Calculated properties

* NaBiTeSe in R3m, #160: r²SCAN unit cell volume (hexagonal axes, Z = 3) 357.1 Å³